[DFT-PBEsol] Tl2ZrBr6, (001) film, about 12 Å thick (on the ordered crystal's own axes), with I for the outermost Br: electron affinity = 4.01 eV
[DFT-HSE06] Pr2Ta2O7Cl2 (C2/m), (100) facet, outermost layer Cl (out of OCl), subsurface Pr, O (out of OCl) and O, from the bulk band edges (remark: 4f levels left out): surface electron affinity = 4.16 eV
[DFT-r2SCAN] MgAl4O7 (C2/c), (110) facet, outermost layer O, subsurface Al, from the bulk band edges: surface electron affinity = 2.06 eV
[DFT-r2SCAN] Ba2CaV2O8 (R-3m), (01-12) facet, outermost layer O, subsurface Ba, from the bulk band edges: surface electron affinity = 2.47 eV
[DFT-r2SCAN] La4Al2O9 (P21/c), (20-1) facet, outermost layer AlO2, subsurface La4O5, from the bulk band edges: surface electron affinity = 0.57 eV
[DFT-HSE06] BiIrSe (P213), (110) surface, ending in Bi over BiIrSe, from the bulk band edges: surface electron affinity = 3.73 eV
[DFT-r2SCAN] Ag2TiO3 (C2/c), (110) facet, outermost layer Ag, subsurface O, from the bulk band edges: surface electron affinity = 4.41 eV
[DFT-r2SCAN] SrAu2O4 (I41/a), (121) facet, outermost layer Au, subsurface O, from the bulk band edges: surface electron affinity = 4.15 eV
[r²SCAN+rVV10] KOH·4H2O (P21/c), (11-1) facet, outermost layer a half layer of O2H2, subsurface 2 H, from the bulk band edges: surface electron affinity = 0.96 eV
[DFT-r2SCAN] AgVOF4 (P21/c), (100) facet, outermost layer F (out of VF), subsurface 2 F, V (out of VF) and AgO, from the bulk band edges: surface electron affinity = 6.33 eV
[DFT-HSE06] β-SrCN2 (R-3m), (10-10) facet, film 3.4 angstroms in thickness: surface electron affinity = 2.32 eV
[DFT-HSE06] ordered Cd0.5Zn0.5S (Pmc21), (010) facet, outermost layer S, subsurface Zn, from the bulk band edges: surface electron affinity = 4.23 eV
[DFT-r2SCAN] Na2CrO4 (Cmcm), (001) surface, ending in half a plane of Na over O, from the bulk band edges: surface electron affinity = 3.30 eV
[DFT-r2SCAN] Cu10Hg3Zn2Sn5S20 (C2), (20-1) facet, outermost layer CuS (out of CuS2), subsurface Sn, CuS2 and Hg, from the bulk band edges: surface electron affinity = 5.25 eV
[r²SCAN+rVV10] TcSbO2F8 (P21/c), (10-1) facet, outermost layer O (out of OF2), subsurface O, F (out of OF2), Tc (out of TcF), 2 F, F, 2 F, F (out of TcF), OF (out of OF2), Sb, O, Sb, 2 F (out of OF2) and TcF, from the bulk band edges: surface electron affinity = 5.65 eV
[DFT-r2SCAN] ZnAlCrS4 (Imma), (101) facet, outermost layer a half layer of Al, subsurface Zn, from the bulk band edges: surface electron affinity = 3.52 eV
[DFT-HSE06] Ge2Sb2Se5 (P-3m1), (0001) facet, outermost layer Se, subsurface Sb, from the bulk band edges: surface electron affinity = 4.50 eV
[DFT-r2SCAN] Si (C2/m), (110) facet, hydrogen-terminated film, 10.8 Å thick: surface electron affinity = 3.36 eV
[DFT-HSE06] RbVO2(SeO4)·3H2O (P21), (100) facet, outermost layer H, subsurface O and O, from the bulk band edges: surface electron affinity = 3.51 eV
[DFT-HSE06] huntite CaMg3(CO3)4, (11-23) facet, outermost layer O (out of 3 O), subsurface a half layer of Mg, C, 2 O, a half layer of O, O, a half layer of C, Mg, 3 O, a half layer of O and C, from the bulk band edges: surface electron affinity = 0.95 eV
[DFT-r2SCAN] BaGa2O4 (P6322), (0001) facet, outermost layer Ga, subsurface 3 O, from the bulk band edges: surface electron affinity = 2.99 eV
[r²SCAN+rVV10] CdAl4Sb4S (R3m), (11-20) surface, ending in CdAl4Sb4S over CdAl4Sb4S, from the bulk band edges: surface electron affinity = 4.06 eV
[DFT-HSE06] α-TeO2 (P41212), (101) facet, outermost layer Te, subsurface O, from the bulk band edges: surface electron affinity = 2.83 eV
[DFT-HSE06] α-GaPO4 (P3121), (01-12) facet, outermost layer O, subsurface O, from the bulk band edges: surface electron affinity = 2.61 eV